{"formula": "monoclinic Bi2O2(SO4)", "sg": "C2/c", "case": "at T = 300 K", "xc": "r²SCAN", "lattice thermal conductivity [W/(m K)]": 1.3, "isotopically pure lattice thermal conductivity [W/(m K)]": 1.3, "lattice thermal conductivity in 100 nm grains [W/(m K)]": 1.2, "lattice thermal diffusivity [mm²/s]": 0.55, "isochoric heat capacity [MJ/(m³ K)]": 2.33, "heat capacity weighted anharmonic linewidth percent of frequency": 6.9}
{"formula": "rhombohedral La8As3P3N", "sg": "R-3m", "xc": "r2SCAN+rVV10", "states at the Fermi level [per eV per atom]": 0.40}
{"formula": "tetragonal Rh2InSi2", "sg": "I4/mmm", "xc": "r²SCAN", "field gradient Vzz (Si) [×10²¹ V/m²]": -2.64, "field gradient's asymmetry (Si)": 0.00}
{"formula": "La4Ga2O9 cuspidine", "case": "n-type conduction", "xc": "r2SCAN + spin-orbit coupling", "Seebeck coefficient at 600 K (doping 1e+18 per cm³) [μV/K]": -508, "Seebeck coefficient at 600 K (doping 1e+19 per cm³) [μV/K]": -313, "Seebeck coefficient at 600 K (doping 1e+20 per cm³) [μV/K]": -138}
{"formula": "tetragonal Rb2CdGeSe4", "sg": "I-4", "case": "sheared by +1.5% between the [100] and [001] axes", "xc": "SOGGA11", "hole mass (harmonic mean over directions) [m_e]": 1.538}
{"formula": "Ta5Ge3B", "sg": "P63/mcm", "xc": "r²SCAN", "field gradient Vzz (Ge) [×10²¹ V/m²]": 9.00, "field gradient's asymmetry (Ge)": 0.77, "quadrupole coupling size (Ge) [MHz]": 42.7, "highest NQR line (Ge) [MHz]": 6.75, "field gradient Vzz (B) [×10²¹ V/m²]": 0.67, "field gradient's asymmetry (B)": 0.00}
{"formula": "TiCl4", "sg": "P21/c", "xc": "LDA", "lattice constant a [Å]": 9.236, "lattice constant b [Å]": 6.199, "lattice constant c [Å]": 9.250, "cell angle β [degrees]": 102.45}
{"formula": "I4/mmm Bi2O2Te (103) on Pnma Sb2Se3 (101)", "xc": "r2SCAN+rVV10", "work of separation [J/m²]": 0.65, "shortest distance across [Å]": 2.85, "interface dipole [eV]": -0.79}
{"formula": "monoclinic AlGa2P2Sb", "sg": "Cm", "case": "(100) biaxial strain, ε = -2%", "xc": "GW (G0W0 from HSE06)", "computed smallest direct gap [eV]": 1.370}
{"formula": "Cs2AgTaS4", "sg": "Fddd", "xc": "r2SCAN+rVV10", "computed band gap [eV]": 2.84}
{"formula": "rhombohedral Ba4YbMn3O12", "sg": "R-3m", "xc": "r2SCAN+U", "electrons per atom (filled shells, Ba 5p)": 5.9, "band centre from the Fermi level (filled shells, Ba 5p) [eV]": -10.59, "electrons per atom (filled shells, Yb 5d)": 1.5, "band centre from the Fermi level (filled shells, Yb 5d) [eV]": -2.82, "electrons per atom (filled shells, Yb 4f)": 12.9, "band centre from the Fermi level (filled shells, Yb 4f) [eV]": -2.07}
{"formula": "monoclinic RbTa(AsO4)2", "sg": "C2/m", "xc": "r²SCAN", "quadrupole coupling size (Ta) [MHz]": 568, "highest NQR line (Ta) [MHz]": 109, "field gradient Vzz (As) [×10²¹ V/m²]": -12.9, "field gradient's asymmetry (As)": 0.15, "quadrupole coupling size (As) [MHz]": 96.9, "highest NQR line (As) [MHz]": 48.6}
{"formula": "MoRhCo", "sg": "P21/m", "xc": "HSEsol", "density of states within about 0.2 eV of the Fermi level [states/eV per atom]": 0.605}
{"formula": "CdIn4As4Se", "sg": "R3m", "case": "Se on As's site, site 3a at 0 0 0.05", "xc": "HSE", "transition level above valence band (+1/0) [eV]": 0.43, "transition level below conduction band (+1/0) [eV]": 0.00}
{"formula": "monoclinic Zr2Pd3Au4", "sg": "C2/m", "xc": "r²SCAN", "states at the Fermi level [per eV per atom]": 0.34}
{"formula": "rhombohedral RbDyS2", "sg": "R-3m", "case": "Vac_Rb defect, at the defect's most favorable μ limit", "xc": "r2SCAN+rVV10 with HSE06 band edges", "formation energy with Fermi level in mid gap [eV]": -0.01}
{"formula": "cubic K2LiAlF6", "case": "mobile holes (h⁺)", "xc": "HSE06 + spin-orbit coupling", "Seebeck coefficient at 900 K (doping 1e+18 per cm³) [μV/K]": 897, "Seebeck coefficient at 900 K (doping 1e+19 per cm³) [μV/K]": 698, "Seebeck coefficient at 900 K (doping 1e+20 per cm³) [μV/K]": 500, "Seebeck coefficient at 900 K (doping 1e+21 per cm³) [μV/K]": 301}
{"formula": "chalcopyrite copper aluminum diselenide", "sg": "I-42d", "xc": "r²SCAN", "shear modulus [GPa]": 32, "Young's modulus [GPa]": 83}
{"formula": "monoclinic PbSnSTe", "sg": "C2/m", "xc": "PET-OMat-S (machine-learned potential)", "volume [Å³ per atom]": 29.9}
{"formula": "tetragonal YZrRh2", "sg": "P4/mmm", "xc": "r²SCAN", "bulk modulus [GPa]": 137}
{"formula": "MgHgGe2As3P", "sg": "P1", "xc": "HISS", "volume [Å³ per atom]": 23.8}
{"formula": "orthorhombic Sc5Ag4Si6", "sg": "Immm", "xc": "r²SCAN", "magnetisation [T]": 0.008, "spin polarisation at Fermi level [%]": -7}
{"formula": "rhombohedral Pd3Te4", "sg": "R-3m", "xc": "r2SCAN+rVV10", "nearest neighbours (Pd–Te) [Å]": 2.62}
{"formula": "Zn2InGa3O8", "sg": "R-3m", "xc": "r2SCAN+D3(BJ)-ATM", "remark": "without LO-TO splitting", "highest zone-center phonon [cm⁻¹]": 680}